Simulation summary

| Compound | Symmetry | System | Theory | Result |
|---|---|---|---|---|
| RbHgICl2 | Pmmn, #59 | - | r2SCAN+rVV10 | E above hull 45 meV atom⁻¹; cohesive energy 2.38 eV/atom; ρ_calc 5.04 g/cc; formation energy per atom including spin-orbit coupling -1.249 eV/atom |
| Zr6C5O | C2/m, #12 | - | DFT (r2SCAN) | F adsorption energy (r2SCAN) -1.76 eV |
| (10-10) Hf6RePb2 surface | P-62m, #189 | - | r2SCAN+rVV10 | E_vac − EF 4.18 eV |
| CuZr2As3 | P-4m2, #115 | - | hybrid DFT (HSE06) | lowest optical phonon frequency at Γ (imaginary shown as negative) 69.95 1/cm |
| LaCuSe2 | P2_1/c, #14 | interstitial Cu | r2SCAN with HSE06 band edges | (+/-) transition level above the valence band 1.61 eV; (+/-) transition level below the conduction band 0.12 eV |
| GeV2O6 | P-1, #2 | - | r2SCAN+U | magnitude of the V quadrupole coupling constant 4.59 MHz; max. NQR freq. (V) 0.976 MHz |
| (11-20) BaVAsO6 surface | P312, #149 | film 10.0 angstroms in thickness | HISS | VBM depth below vacuum 9.12 eV |
| K3GdAs2S8 | C2/c, #15 | - | r2SCAN+rVV10 | electron effective mass at 31° from the normal to the ab plane 0.81 m₀; electron effective mass at 31° from the a axis 1.1 m₀; effective electron mass in the b direction 1.6 m₀ |